r2SCAN run on KMo3Te3 (P63/m) finished: net magnetic moment = 0.0 μB/atom
PBEsol run on tetragonal Rh4CoNi4(110) (I4/mmm, No. 139), 10.8 Å film (remark: doubtful) finished: net magnetic moment = 0.8 μB/atom
r2SCAN run on hexagonal LaAl3C3 (P-6m2, No. 187) finished: net magnetic moment = 0.0 μB/atom
PBEsol run on orthorhombic TiSeS (Pnma, No. 62) finished: net magnetic moment = 0.0 μB/atom
HSE06 run on monoclinic La2O2(SO4) (C2/c, No. 15) finished: net magnetic moment = 0.0 μB/atom
r2SCAN run on orthorhombic Sc3Zr2In3 (Immm, No. 71) finished: net magnetic moment = 0.0 μB/atom
r2SCAN run on orthorhombic Hf3WN6 (Cmc21, No. 36) finished: net magnetic moment = 0.0 μB/atom
GAM run on monoclinic Ca3RuO6 (C2/m, No. 12) finished: net magnetic moment = 0.2 μB/atom
r2SCAN+U run on monoclinic Tl2CoF4 (C2/m, No. 12) finished: net magnetic moment = 0.0 μB/atom
r2SCAN run on tetragonal ScMg5 (P4/mmm, No. 123) finished: net magnetic moment = 0.1 μB/atom
r2SCAN run on monoclinic Na2Li2PaSe4 (C2/m, No. 12) finished: net magnetic moment = 0.1 μB/atom
r2SCAN run on rhombohedral ZnNi(BO3)2 (R-3, No. 148) finished: net magnetic moment = 0.0 μB/atom
LDA run on Cu2Sb-type MnAlGe (P4/nmm), -2.25% biaxial strain in the (001) plane finished: net magnetic moment = 0.6 μB/atom; vs measured: unstrained MnAlGe (Cu2Sb type, P4/nmm): saturation moment per atom 0.567 μB
HSE06 run on tetragonal GdAgOSe (P4/nmm, No. 129), on the lattice of LaAgOSe finished: net magnetic moment = 1.8 μB/atom
optB88-vdW run on cubic HfZrRuCo (F-43m, No. 216) finished: net magnetic moment = 0.2 μB/atom
HSE06 run on trigonal ReFeNi (P3m1, No. 156) (remark: not the ground state) finished: net magnetic moment = 1.5 μB/atom
r2SCAN run on monoclinic SrZr3CS5 (P2/m, No. 10) finished: net magnetic moment = 0.0 μB/atom
r2SCAN run on Sc6Fe2Bi (Immm) finished: net magnetic moment = 0.1 μB/atom
r2SCAN run on orthorhombic Ba3Sr3Ge4 (Amm2, No. 38) finished: net magnetic moment = 0.0 μB/atom
r2SCAN+rVV10 run on tetragonal SrLaTe2 (P4/mmm, No. 123) finished: net magnetic moment = 0.0 μB/atom
WC run on cubic Pt7Co (Fm-3m, No. 225) (remark: doubtful) finished: net magnetic moment = 0.5 μB/atom
r2SCAN run on tetragonal NiRh3Co4 (P4mm, No. 99), -0.75% uniaxial strain along [110] finished: net magnetic moment = 1.3 μB/atom
r2SCAN run on tetragonal Ti4TaN4 (I4/m, No. 87) finished: net magnetic moment = 0.0 μB/atom
r2SCAN+rVV10 run on Cs2InSb2 (Pnma) finished: net magnetic moment = 0.0 μB/atom